Simulation summary

## Nb6WBi [I4/mmm]
r²SCAN results
cell volume V (16 atoms): 293.6 Å³
volume per atom: 18.35 Å³

## Mg5S3Cl4 [C2/m, No. 12]
r²SCAN results
unit cell volume (24 atoms): 491.5 Å³
volume per atom: 20.48 Å³

## Au3Sn6Bi2Sb [C2/m, No. 12]
PBEsol results
unit cell volume (24 atoms): 619.1 Å³

## FrCrSe2 [R-3m, No. 166]
PBEsol results
cell volume V (hexagonal axes, 12 atoms): 310.3 Å³
volume per atom: 25.86 Å³

## MgZnSn [F-43m, No. 216]
TPSS results
unit-cell volume: 261.2 Å³
number of atoms in the cell: 12

## Cs2K2Co3O5 [P-1, No. 2]
PBE+U results
cell volume V: 437.8 Å³
number of atoms in the cell: 24
volume per atom: 18.24 Å³

## Au3AsSe4 [P-43m]
r²SCAN results
unit cell volume: 205.3 Å³
number of formula units Z: 1
volume per atom: 25.66 Å³

## GeBi2S2Te2 [Imm2, No. 44]
LDA results
cell volume (14 atoms): 396.9 Å³

## BiSbV2O8 [P2, No. 3]
PET-OMat-S (machine-learned potential) results
unit-cell volume: 212.1 Å³
number of formula units Z: 1

## Ga2AlAs2Sb [Cm, No. 8]
PBE+D3 results
cell volume (Z = 2): 304.3 Å³

## PtAlIn3Ga [I2_12_12_1, No. 24]
r²SCAN results
cell volume V (24 atoms): 521.0 Å³

## M'-lutetium tantalate
PBEsol results
cell volume (12 atoms): 141.5 Å³